Calculated properties

With r2SCAN meta-GGA, we obtain for Y2Rh3Ir (space group R-3m) an energy of formation of -0.80 eV per atom.
With r²SCAN+U+rVV10, we obtain for MnHgSbI6 (space group P312) an energy of formation of -0.41 eV per atom.
Calculations on IrFeZr4 (space group I422) with r2SCAN meta-GGA yield an energy of formation of -0.36 eV per atom.
Calculations on In17RuSe27 (space group P1) with r²SCAN+rVV10 yield an energy of formation of -0.64 eV per atom.
Calculations on EuSiF6 (space group R-3m) with r2SCAN meta-GGA yield an energy of formation of -3.75 eV per atom.
Calculations on SnRbI2Br (space group P2_1/m) with r²SCAN+rVV10 yield an energy of formation of -1.08 eV per atom.
Calculations on V2FeAgO7 (space group P-1) with r²SCAN+U yield an energy of formation of -1.93 eV per atom.
With r2SCAN meta-GGA, we obtain for Cd2BiHoO6 (space group R3) an energy of formation of -1.85 eV per atom.
With r2SCAN meta-GGA, we obtain for Dy2BiO2 (space group I4/mmm) an energy of formation of -2.98 eV per atom.
With WC, we obtain for VTiC (space group Pmn2_1) (remark: doubtful: it includes the strain energy of another functional's geometry) an energy of formation of -0.65 eV per atom.
With r²SCAN+rVV10, we obtain for LaCa2N2 (space group R-3m) an energy of formation of -1.17 eV per atom.
Calculations on VPaKO4 (space group Imma) with r²SCAN+U yield an energy of formation of -2.92 eV per atom.
With r2SCAN meta-GGA, we obtain for Al3ZnCa3 (space group C2/m) an energy of formation of -0.27 eV per atom.
With AM05, we obtain for LaAlB2O6 (space group R-3) an energy of formation of -2.92 eV per atom.
With r2SCAN meta-GGA, we obtain for LaScAs2O8 (space group P-3m1) an energy of formation of -2.46 eV per atom.
Calculations on Mn6BP (space group C2) with r2SCAN meta-GGA yield an energy of formation of -0.26 eV per atom.
With MS0, we obtain for Lu4Ca3O9 (space group R32) (remark: doubtful: it includes the strain energy of another functional's geometry) an energy of formation of -3.41 eV per atom.
Calculations on PdPt8 (space group I4/mmm) with r2SCAN meta-GGA yield an energy of formation of -0.01 eV per atom.
With HSE06 hybrid DFT, we obtain for ordered SnZnTe0.5S0.5Se (space group P3m1) (remark: doubtful: it includes the strain energy of another functional's geometry) an energy of formation of -0.41 eV per atom.
With DFT (PBEsol), we obtain for IrTi4Zr (space group C2/m) an energy of formation of -0.36 eV per atom.
Calculations on Al3Ni2La (space group Cmcm) with r2SCAN meta-GGA yield an energy of formation of -0.65 eV per atom.
With MACE-MPA-0 (machine-learned potential), we obtain for ZnFe2RuC (space group P4/mmm) an energy of formation of 0.01 eV per atom.
Calculations on Ca(OH)Cl·4H2O (space group P-1) with r²SCAN+rVV10 yield an energy of formation of -1.41 eV per atom.
Calculations on ordered HfTe0.5Se3.5 (space group Pm) with PET-OMAD-S (machine-learned potential) yield an energy of formation of -0.79 eV per atom.
Calculations on AgNa5Cl6 (space group C2/m) with r2SCAN meta-GGA yield an energy of formation of -1.85 eV per atom.
Calculations on TiHf2Se4Te2 (space group Cm) with PET-OMat-S (machine-learned potential) (remark: doubtful: it includes the strain energy of another functional's geometry) yield an energy of formation of -1.09 eV per atom.
With HSE06 hybrid DFT, we obtain for IrGeP (space group Pmn2_1) an energy of formation of -0.64 eV per atom.
With vdW-DF2, we obtain for MnPt4Ni3 (space group I4/mmm) (remark: doubtful: it includes the strain energy of another functional's geometry) an energy of formation of -0.02 eV per atom.
Calculations on P3Cl (space group Cmc2_1) with vdW-DF3-opt2 (remark: doubtful) yield an energy of formation of 0.01 eV per atom.
Calculations on LaYSc8Ni10 (space group I4/mmm) with DFT (PBEsol) yield an energy of formation of -0.44 eV per atom.
With r²SCAN+rVV10, we obtain for HgY3Te2 (space group Immm) an energy of formation of -1.25 eV per atom.
Calculations on InLa3Te2 (space group Immm) with r²SCAN+rVV10 yield an energy of formation of -1.43 eV per atom.